Q: What does HSE give for the (010) facet of Al<sub>5</sub>P<sub>2</sub>As<sub>2</sub>Sb (Cm) (thickness t = 4.0 Å)?
A: The surface ionization energy is 6.10 eV.

Task: estimate the r²SCAN result for the (112) facet of tetragonal potassium bifluoride (F-terminated, with K<sub>2</sub>H<sub>2</sub>F<sub>2</sub> beneath, from the bulk band edges).
Answer: surface ionization energy 8.01 eV

Task: estimate the r²SCAN result for the (02-21) facet of Li<sub>2</sub>(BH<sub>4</sub>)(NH<sub>2</sub>) (R-3) (H-terminated, with 2 H beneath, from the bulk band edges).
Answer: surface ionization energy 6.16 eV

Task: estimate the HSE result for the (102) surface of Cu4CdZnSn2S8 (P-42m) (ending in Cu2CdSnS4 over S, from the bulk band edges).
Answer: surface ionization energy 5.89 eV

Task: estimate the r2SCAN+rVV10 result for the (001) surface of Mg2Cd2TeSe3 (C2) (ending in half a plane of Cd over Se, from the bulk band edges).
Answer: surface ionization energy 6.40 eV

Q: What does r²SCAN give for the (10-1) surface of SrSeO3 (P21/m) (ending in Se over 2 O, from the bulk band edges)?
A: The surface ionization energy is 6.19 eV.

Task: estimate the r²SCAN result for the (02-21) facet of BaGe<sub>7</sub>P<sub>12</sub> (R-3) (P-terminated, with Ge beneath, from the bulk band edges).
Answer: surface ionization energy 5.18 eV

Task: estimate the r2SCAN+rVV10 result for the (100) facet of Ba<sub>2</sub>AuP (I4<sub>1</sub>/amd).
Answer: surface ionization energy 3.18 eV

Q: What does vdW-DF3-opt2 give for the (10-10) facet of AlSiO<sub>3</sub> (P-31m) (thickness t = 12.3 Å)?
A: The surface ionization energy is 6.11 eV.

Task: estimate the HISS result for the (110) surface of Rb2LiAlH6 (Fm-3m) (5.6 Å film).
Answer: surface ionization energy 4.99 eV

Q: What does r²SCAN give for the (011) facet of Ba<sub>3</sub>Ge<sub>2</sub>B<sub>6</sub>O<sub>16</sub> (P-1) (terminated by half a plane of Ba, with B beneath, from the bulk band edges)?
A: The surface ionization energy is 5.27 eV.

Q: What does GGA-PBEsol give for the (010) facet of SrCaMgP<sub>2</sub> (Cmc2<sub>1</sub>) (thickness t = 8.2 Å)?
A: The surface ionization energy is 2.94 eV.

Task: estimate the HSE result for the (011) facet of ordered Sn<sub>0.25</sub>Ge<sub>0.75</sub>O<sub>2</sub> (Immm) (terminated by 2 O, with SnGe beneath, from the bulk band edges).
Answer: surface ionization energy 9.27 eV

Task: estimate the GGA-PBEsol result for the (110) surface of Ag2SnTe3 (Cmc21) (6.7 Å film).
Answer: surface ionization energy 4.99 eV

Q: What does r2SCAN+U give for the (001) facet of Ca<sub>3</sub>Fe<sub>4</sub>V<sub>6</sub>O<sub>24</sub> (P-1) (FeO<sub>2</sub>-terminated, with V beneath, from the bulk band edges)?
A: The surface ionization energy is 7.62 eV.

Task: estimate the HSE result for the (110) facet of stannite-type CZTS (ZnSnS<sub>2</sub>-terminated, with Cu<sub>2</sub>S<sub>2</sub> beneath, from the bulk band edges).
Answer: surface ionization energy 5.68 eV
Experimentally, Cu2ZnSnS4 (I-4) has a surface ionisation energy of 5.28 eV (single crystal, XPS).

Task: estimate the HSE result for the (10-11) facet of magnesium antimonide (P-3m1) (Mg-terminated, with Sb beneath, from the bulk band edges).
Answer: surface ionization energy 3.81 eV
Measurements on Mg3Sb2 (P-3m1) find a surface ionisation energy of 3.8 eV (photoemission threshold).

Task: estimate the HSE result for the (100) facet of BaBAsS<sub>4</sub> (Pnma) (S-terminated, with BAs, 2 S and S beneath, from the bulk band edges).
Answer: surface ionization energy 7.16 eV

Task: estimate the r2SCAN+rVV10 result for the (101) facet of ordered AlSb<sub>0.5</sub>As<sub>0.5</sub> (I-42d) (terminated by half a plane of Al, with As beneath, from the bulk band edges).
Answer: surface ionization energy 5.85 eV

Task: estimate the r²SCAN result for the (11-20) surface of AuRuF6 (R-3) (ending in F over F, F and AuRu, from the bulk band edges).
Answer: surface ionization energy 7.96 eV

Task: estimate the r²SCAN result for the (100) facet of GdPtSb (F-43m) (terminated by half a plane of Pt, with GdSb beneath, from the bulk band edges).
Answer: surface ionization energy 3.89 eV

Q: What does r2SCAN+rVV10 give for the (210) facet of Ca<sub>6</sub>ZrSe<sub>8</sub> (Fm-3m) (Se-terminated, with 2 Ca (out of Ca<sub>4</sub>Se<sub>2</sub>), Se, ZrSe<sub>2</sub> (out of Ca<sub>2</sub>ZrSe<sub>2</sub>) and Se beneath, from the bulk band edges)?
A: The surface ionization energy is 5.34 eV.

Task: estimate the r2SCAN+rVV10 result for the (11-20) surface of CsCoF3 (P63/mmc) (9.3 Å film).
Answer: surface ionization energy 4.13 eV

Task: estimate the HSE result for the (100) surface of NaMgF3 (Pnma) (ending in 2 F over Na, from the bulk band edges).
Answer: surface ionization energy 10.49 eV